First-principles data

Crystal, Space group, Functional, Result
ordered Mg0.5Zn0.5Pt, "I4/mmm, No. 139", r²SCAN, average Mg Bader charge 1.63 e; average Pt Bader charge -1.09 e; average Zn Bader charge 0.54 e
C6H10N4, P21/c, r2SCAN+rVV10, average C Bader charge 0.63 e; average H Bader charge 0.13 e; average N Bader charge -1.26 e